DFT results

Y2InAl2 (Cmmm) by r2SCAN => unscreened free-carrier plasma energy ħω_p 3.54 eV, smallest eigenvalue of the unscreened plasma frequency tensor 3.13 eV, lowest plasmon frequency 13.65 eV, total solar absorptance of an opaque surface 45 %, luminous transmittance of a 10 nm thick film 22 %, hyperbolic spectral bandwidth Δ(ħω) 0.00 eV